- orthorhombic CdSnAsP [I2<sub>1</sub>2<sub>1</sub>2<sub>1</sub>], P vacancy, under the most favorable growth conditions for the defect: r2SCAN+rVV10 with HSE06 band edges formation energy with the Fermi level at midgap 1.51 eV
- RuCu5Al4 [P3m1]: PBEsol net magnetic moment μ 0.05 μB per atom
- monoclinic Ba<sub>2</sub>SrMgS<sub>4</sub> [P2/m]: DD-r2SCANH calculated minimum direct energy gap 3.801 eV
- delafossite CuInO2 [R-3m], S substituting for O, 12.5% S: HLE17 calculated maximum bandgap in the neighbourhood of the Fermi energy 0.907 eV, calculated HOMO-LUMO gap 0.907 eV